{"compound": "TaVPt6", "space_group": "P4/mmm, #123", "system": "neutral Pt-on-Ta antisite, 32-atom cell", "method": "r2SCAN+rVV10", "density of states within about 0.4 eV of the Fermi energy [states/eV per atom]": 0.666, "spin polarization around the Fermi energy [%]": 40.66, "total magnetization of the cell [Bohr magnetons]": 5.703, "largest atomic spin magnetic moment [Bohr magnetons]": 1.907}
{"compound": "PtAu4Ag", "space_group": "Cmc21, #36", "method": "PBEsol", "density of states within about 0.4 eV of the Fermi energy [states/eV per atom]": 0.351}
{"compound": "Ta", "space_group": "P63/mmc, #194", "method": "r2SCAN+D3(BJ)+SOC", "density of states within about 0.4 eV of the Fermi energy [states/eV per atom]": 0.682}
{"compound": "Ag5Cu4", "space_group": "R3, #146", "system": "Ag-site Cd (site 1 of 3), 1 in 20", "method": "r2SCAN+SOC", "density of states within about 0.4 eV of the Fermi energy [states/eV per atom]": 0.270}